Within LDA, C6H7NTe3 (P21/m, no. 11) (remark: doubtful: it includes the strain energy of another functional's geometry) is found to have a ΔEf of 0.2 eV/atom.